Sr2AlIrS5 [P21/c] by r²SCAN -> volume of the unit cell 867.6 Å³, number of formula units Z 4, volume per atom 24.10 Å³
calcium digermanide (CaGe2) [I4/mmm, #139] by MACE-MPA-0 (machine-learned potential) -> unit-cell volume 134.1 Å³, number of formula units Z 2
TiV2S4Se2 [P-3m1] by LDA (remark: doubtful) -> unit cell volume 153.8 Å³, number of formula units Z 1, volume per atom 17.09 Å³
EuW2Fe10 [Immm] by PBE+U -> unit cell volume (26 atoms) 352.3 Å³, volume per atom 13.55 Å³
ordered GeSe0.75Te0.25 [Cmmm, #65] by LDA -> unit-cell volume 353.6 Å³, number of atoms in the cell 16
BaCuInS3 [Cmcm, #63] by r²SCAN -> conventional cell volume (24 atoms) 533.0 Å³
AsBaMg2P [P3m1, #156] by PET-MAD-S 1.6 (machine-learned potential) -> unit-cell volume 130.5 Å³, number of atoms in the cell 5
SiGe3 [R-3m] by GFN1-xTB (tight binding) -> unit-cell volume (hexagonal axes) 569.4 Å³, number of atoms in the cell 24
Cs2F6InRb [Fm-3m, #225] by SOGGA -> volume of the unit cell 838.1 Å³, number of formula units Z 4
BaCuGa2Pd [P4/nmm, #129] by PBEsol -> volume of the unit cell (Z = 2) 201.2 Å³
AuBiSn [I4mm, #107] by rVV10 -> unit cell volume (Z = 2) 159.3 Å³, volume per atom 26.54 Å³
Zn3HgS3Te [Amm2] by PET-OMAD-S (machine-learned potential) -> unit cell volume 363.2 Å³, number of atoms in the cell 16
Be4CuO5 [P-4m2, #115] by r²SCAN+U -> unit-cell volume (40 atoms) 302.4 Å³, volume per atom 7.560 Å³
cuprostibite (dicopper antimonide) by PET-OMATPES (a learned potential that was trained on r²SCAN), at its own relaxed structure and not DFT's -> volume of the conventional unit cell (6 atoms) 96.72 Å³
Ag6Hf3TiZr2 [Cmm2, #35] by r²SCAN+SOC -> volume of the unit cell 458.9 Å³, number of atoms in the cell 24
silicon dioxide (SiO2) [I-42d, #122] by r²SCAN -> unit cell volume (Z = 4) 178.9 Å³
gray tin (elemental tin) by PBE -> volume of the conventional unit cell 298.0 Å³, number of atoms in the cell 8
rhombohedral BFO by PBE (remark: not the ground state) -> volume of the unit cell (hexagonal axes, 30 atoms) 371.0 Å³
FeCo3 [C2/m] by PBE -> unit-cell volume 88.89 Å³, number of formula units Z 2, volume per atom 11.11 Å³
Pt6AgAu5 [I4mm] by PET-OMat-S (machine-learned potential) -> unit-cell volume 400.0 Å³, number of atoms in the cell 24, volume per atom 16.67 Å³
CsPt3RbS4 [Fmm2, #42] by RPBE (remark: doubtful: it relaxed to a cell whose proportions differ from the given one's by over 8%) -> volume of the unit cell (36 atoms) 1097 Å³
Br5Cs3Fe [I4/mcm, #140] by r²SCAN -> cell volume (Z = 4) 1433 Å³, volume per atom 39.80 Å³
Co10SiGe [C2/m] by PBEsol (remark: doubtful: it relaxed to a cell whose proportions differ from the given one's by over 8%) -> cell volume 252.4 Å³, number of atoms in the cell 24, volume per atom 10.52 Å³
copper bismuthate (Bi2CuO4) [Pnnm, #58] by r²SCAN -> volume of the conventional unit cell (14 atoms) 211.1 Å³
InMoO3 [R3c, #161] by r²SCAN+U -> unit cell volume (hexagonal axes) 374.1 Å³, number of atoms in the cell 30
BeHfSi [P63/mmc, #194] by GAM -> volume of the unit cell 79.37 Å³, number of atoms in the cell 6
BiIn2Sb3Te2 [P1, #1] by PET-OMat-S (machine-learned potential) -> unit cell volume (8 atoms) 259.5 Å³
Al2AsGaSr [P3m1, #156] by r²SCAN -> volume of the conventional unit cell (Z = 1) 116.9 Å³
SnCo2SeS2 [C2/m] by PBEsol -> unit cell volume 390.2 Å³, number of atoms in the cell 24, volume per atom 16.26 Å³
ordered Ta0.5Nb0.5N [Pmm2, #25] by PBEsol -> unit cell volume (4 atoms) 42.61 Å³
Sr2CuIn3 [Cm] by HISS -> unit-cell volume (Z = 2) 333.1 Å³, volume per atom 27.76 Å³
RbKO [P4/nmm] by r²SCAN -> unit cell volume (6 atoms) 133.1 Å³